DFT results

Within DFT-r2SCAN, the (10-1) surface of Ti6NiN7 [C2/m] is found to have a surface energy σ of 1.57 J/m².
WTaCaO6 [P4_2nm] was studied in r2SCAN+U, where its bulk modulus B equals 187 GPa.
A random mixed crystal of ZnSnSb0.5As1.5 [I-42d] was studied in r2SCAN+rVV10, where its E_form equals -0.19 eV atom⁻¹.
CoSi9 [P-3m1] was studied in DFT-r2SCAN, where its E_form equals -0.06 eV atom⁻¹.
Ag3Pt2La2 [C2/m] was studied in DFT-r2SCAN (remark: metallic, and in good metals electrons carry most of the heat), where its K/μ equals 3.58, its speed of sound (longitudinal) equals 3.43 km/s, its transverse sound velocity equals 1.55 km/s, its average sound velocity equals 1.75 km/s, its Debye temperature (Θ_D) equals 185 K and its minimal lattice thermal conductivity (k_min) equals 0.46 W/mK.
AlPt2Lu2 [Immm] (same cell size and shape as Lu2Ni2Al) was studied in DFT-r2SCAN, where its lowest q = 0 optical phonon frequency ν_opt (minus sign if imaginary) equals 99.62 1/cm.
Within ensemble Monte Carlo (on r2SCAN's valleys corrected by HSE06), HgBeS2 [I-42d] is found to have a (v_peak − v_d(2E_peak))/v_peak for electrons of 29 %, a peak drift velocity v_p of electrons of 1.56 10⁷ cm/s, a field strength at which the electron drift velocity rises to 90% of its maximum of 82 kV/cm, a longitudinal electron mobility (∥ E, Monte Carlo) of 220 cm²/Vs, an electron peak-velocity field of 110 kV/cm and an average energy per electron in an electric field of 100 kV/cm of 0.219 eV.
ordered ScTe0.75Se0.25 [Cmmm] was studied in DFT-r2SCAN, where its magnetization M equals 0.00 μB per atom.
Within r2SCAN+rVV10 with HSE06 band edges, F-43m AlAs(110) on I-42d CuGaSe2(101), fit 2 is found to have a valence band offset (AlAs relative to CuGaSe2) of -0.345 eV and a conduction band offset (AlAs relative to CuGaSe2) of 0.272 eV.
Within r2SCAN+rVV10, without spin-orbit coupling, over all directions, CdGe2O5 [P-1] is found to have a m_e* of 0.27 mₑ.
PuCBr [C2/m] was studied in r2SCAN+rVV10, where its ω_p equals 0.54 eV, its root-mean-square Fermi velocity equals 1.74 ×10⁵ m/s, its product of resistivity and mean free path equals 392 ×10⁻¹⁶ Ω m², its smallest intraband plasma frequency equals 0.03 eV, its maximum plasma frequency equals 0.90 eV and its product of bulk resistivity and mean free path (ρ_0λ) along the optimal axis equals 151 ×10⁻¹⁶ Ω m².
NiTeO4 [P2_1/c] was studied in G0W0@HSE06, where its minimum spin-conserving direct band gap (HSE06+G0W0) equals 3.37 eV, its CBM exchange splitting (G0W0, HSE06 starting point) equals 0.00 eV, its HSE06+G0W0 band gap equals 3.34 eV and its VBM spin splitting (G0W0, HSE06 starting point) equals 0.00 eV.
Within DFT-HSE06, VRe3Te8 [R-3m] is found to have a theoretical E_g of 0.00 eV.
AlCo6Si [P4/mmm] was studied in DFT-r2SCAN, where its modulus of rigidity (G) equals 105 GPa, its E-modulus equals 270 GPa, its lateral contraction ratio ν equals 0.28, its calculated density equals 7.73 g/cm³, its bulk modulus equals 208 GPa and its universal anisotropy index A^U equals 1.0.
Fm-3m Pb (100) on P2_1 HfZrO4 (001) [ferroelectric hafnia (100)] was studied in r2SCAN+rVV10, where its shortest distance across the interface equals 2.91 Å and its interface dipole equals -0.634 eV.
Within DFT-HSE06, CdRh2Ba [R-3m] is found to have a bulk modulus B of 69 GPa.